Computed values

Ti<sub>4</sub>GeSe<sub>8</sub> [R-3m] | r2SCAN | E above hull: 73 meV atom⁻¹ | cohesive energy: 4.42 eV per atom | electronic DOS g(E<sub>F</sub>): 0.47 per eV per atom | γ<sub>band</sub>: 14.6 mJ/(mol K²) | mass density: 5.02 g/cm^3
A7 P [R-3m] | r2SCAN+rVV10 | C<sub>V</sub>,m at 50 K: 2.3 J/(mol K) | C<sub>V</sub>,m at 100 K: 9.4 J/(mol K) | C<sub>V</sub>,m at 200 K: 18.3 J/(mol K) | C<sub>V</sub>,m at 298 K: 21.6 J/(mol K) | C<sub>V</sub>,m at 600 K: 24.0 J/(mol K) | C<sub>V</sub>,m at 1000 K: 24.6 J/(mol K); vs measured: P (cubic): heat capacity = 23.2 J/(mol K) (293 K)